First-principles data

At the BEEF-vdW level, tetragonal SbTiV₂ in P4₂/mmc, no. 131 shows a unit cell volume (Z = 2) of 127.0 Å³ and a volume per atom of 15.87 Å³.
According to SevenNet-l3i5+D3(BJ) (machine-learned potential), rhombohedral InLuO₆Zn₃ in R3m, no. 160 has a unit cell volume (hexagonal axes, Z = 3) of 435.7 Å³.
According to PBE, tetragonal AlBi₂Ga in P4̄m2, no. 115 has a unit cell volume of 133.9 Å³ and a number of formula units Z of 1.
At the PBE level, orthorhombic Mn₂O₈WZr in Amm2, no. 38 shows a unit cell volume of 332.6 Å³, a number of atoms in the cell of 24 and a volume per atom of 13.86 Å³.
According to TM, tetragonal GaIn₅S₈ in I4̄, no. 82 has a unit cell volume of 633.1 Å³ and a number of formula units Z of 2.
According to PBE+D3(BJ), B2 AgCd has a unit cell volume (Z = 1) of 36.73 Å³.
At the r2SCAN level, tetragonal Cr₃MnPd₁₂ in P4/mmm, no. 123 shows a unit cell volume of 237.0 Å³ and a number of formula units Z of 1.
According to PBEsol, cubic AsB in F4̄3m, no. 216 has a unit cell volume of 109.3 Å³ and a number of atoms in the cell of 8.